Calculated properties

trigonal ScAlP2 (P3m1) / PBE / unit cell volume: 94.12 Å³ / number of formula units Z: 1
monoclinic Ag2Zn3Ga2 (C2/m) / r2SCAN / unit cell volume: 225.3 Å³ / number of formula units Z: 2 / volume per atom: 16.09 Å³
Zr3TaC (Pm-3m) / r2SCAN / unit cell volume (5 atoms): 94.44 Å³ / volume per atom: 18.89 Å³
hexagonal La2Al (P6_3/mmc) / r2SCAN / unit cell volume: 183.4 Å³ / number of atoms in the cell: 6
orthorhombic CaAg (Cmcm) / PBE / unit cell volume: 219.1 Å³ / number of atoms in the cell: 8
monoclinic Ag5Al6 (C2/m) / PBEsol / unit cell volume (Z = 2): 357.3 Å³
cubic SnZn3Hf4O12 (Im-3) / PET-OMat-S (machine-learned potential) / unit cell volume: 487.8 Å³ / number of formula units Z: 2
tetragonal HfTiNbN3 (I4mm) / MACE-MPA-0 (machine-learned potential) / unit cell volume (12 atoms): 130.6 Å³